First-principles data

Compound  Space group  Case  Method  Result
ordered Ba0.5Sr0.5TiO3  P4/mmm  holes  r2SCAN + SOC  Seebeck coefficient at 600 K (doping 1e+18 per cm³) 810 μV/K; Seebeck coefficient at 600 K (doping 1e+19 per cm³) 612 μV/K; Seebeck coefficient at 600 K (doping 1e+20 per cm³) 414 μV/K; Seebeck coefficient at 600 K (doping 1e+21 per cm³) 220 μV/K
Y2Co3Ge  R-3m  -  r2SCAN  magnetic moment 0.6 μB per atom
CsSn6Te8  C2/m  -  r2SCAN+rVV10  spin polarisation of the current, negative for the minority spin 0.00 %; root-mean-square Fermi velocity 3.83 10⁵ m/s; lowest plasma frequency of any direction 0.52 eV; resistivity times mean free path 42.8 10⁻¹⁶ Ω m²; resistivity times mean free path, along the best axis 25.6 10⁻¹⁶ Ω m²; resistivity times mean free path, along the worst axis 574.4 10⁻¹⁶ Ω m²
Cu2HgSnTe2Se2  Fmm2  -  r2SCAN+rVV10  colour CIELAB (L*) 63; colour CIELAB (a*) 0.00; colour CIELAB (b*) 1; colour CIELAB (C*) 1